Computed values

According to G0W0 with spin-orbit coupling, MgGeTeO$_6$ (space group P312) has a theoretical band-gap energy of 2.94 eV.
At the r2SCAN+U level, Ag$_4$NiTeO$_6$ (space group P-1) shows a theoretical band-gap energy of 0.56 eV.